Simulation summary

According to PBEsol, Mo5Mn3 (P4/mmm, No. 123) has a unit cell volume of 109.5 Å³, a number of formula units Z of 1 and a volume per atom of 13.69 Å³.

At the r²SCAN level, Zr3N (Cmme) shows a cell volume V of 577.9 Å³, a number of atoms in the cell of 32 and a volume per atom of 18.06 Å³.

According to PBEsol, HgPbTe2 (P6_3mc, No. 186) has a conventional cell volume (8 atoms) of 318.2 Å³.

At the r2SCAN+rVV10 level, CaSb2F8 (P1) shows a unit cell volume of 156.0 Å³ and a number of atoms in the cell of 11.

At the PBE level, W3TeO12 (Pmmm, No. 47) shows a cell volume V of 223.4 Å³ and a number of formula units Z of 1.

At the PET-OMat-S (machine-learned potential) level, Pb2GeMgTe4 (Cmmm, No. 65) shows a cell volume V (16 atoms) of 507.0 Å³.

At the Stillinger-Weber (force field) level, CdHg4SeTe4 (R3m) shows a cell volume V (hexagonal axes) of 976.5 Å³ and a number of formula units Z of 3.

At the PET-MAD-S 1.6+D3(BJ) (machine-learned potential) level, tetradymite-type Sb2SeTe2 shows a unit-cell volume (hexagonal axes, 15 atoms) of 465.8 Å³.

At the r²SCAN level, V3S5 (C2/m) shows a volume of the conventional unit cell (32 atoms) of 657.6 Å³.

According to PBE, CrH2 (chromium(II) hydride) (Fm-3m, No. 225) has a conventional cell volume (12 atoms) of 71.16 Å³.

At the r²SCAN level, AlNbO4 (aluminum orthoniobate) (P-4m2, No. 115) shows a unit cell volume of 58.91 Å³, a number of atoms in the cell of 6 and a volume per atom of 9.819 Å³.

According to PET-OMat-S (machine-learned potential), Ti2RhGa (Pmmm, No. 47) has a unit cell volume of 61.24 Å³, a number of atoms in the cell of 4 and a volume per atom of 15.31 Å³.

At the r2SCAN+rVV10 level, LaZrSn (I4/mmm, No. 139) shows a volume of the unit cell (Z = 4) of 348.7 Å³.

At the LDA level, Sr2PdAg (P4/mmm, No. 123) shows a unit cell volume of 100.7 Å³ and a number of atoms in the cell of 4.

According to r²SCAN, Pt6In8Si (R-3) has a unit cell volume (hexagonal axes) of 877.9 Å³ and a number of formula units Z of 3.

At the PBE level, YbCN3H3 (P6_3/m, No. 176) shows a cell volume V of 167.7 Å³, a number of formula units Z of 2 and a volume per atom of 10.48 Å³.

At the r²SCAN level, W2RhCo (P4/mmm, No. 123) shows a unit cell volume of 55.01 Å³ and a number of formula units Z of 1.

At the PBEsol level, AlBP2 (P3m1, No. 156) shows a cell volume (4 atoms) of 63.08 Å³ and a volume per atom of 15.77 Å³.

According to r²SCAN, Eu3Pd2P4 (C2/m) has a conventional cell volume (18 atoms) of 364.5 Å³.

According to PBEsol, NaInSTe (Cc, No. 9) has a unit-cell volume of 498.8 Å³ and a number of atoms in the cell of 16.

According to MACE-MPA-0 (machine-learned potential), SnCd2ZnO4 (Imma, No. 74) has a cell volume of 444.9 Å³ and a number of formula units Z of 4.

According to BEEF-vdW, Sr2OSe (P4/nmm, No. 129) has a volume of the conventional unit cell (8 atoms) of 207.2 Å³.

According to r²SCAN, Re2RuB (Cmcm, No. 63) has a cell volume (Z = 4) of 193.8 Å³.

According to r²SCAN, Li5NCl2 (R-3m, No. 166) has a volume of the conventional unit cell (hexagonal axes) of 326.6 Å³ and a number of formula units Z of 3.